DFT results

Within r²SCAN + SOC, RhBr3 (space group C2/m) (remark: The undoped crystal's own electrons and holes change the coefficient by 10 μV/K or more up to 10¹⁸ per cm³ at 900 K, and the second set's often at heavier doping and lower temperature too. Those values hang on the gap, and on giving electrons and holes the same relaxation time. r2SCAN usually makes a gap too narrow. HSE06 gives these bands a gap of 2.49 eV) is found to have an intrinsic Seebeck coefficient at 900 K with DOS scattering of -255 μV K⁻¹.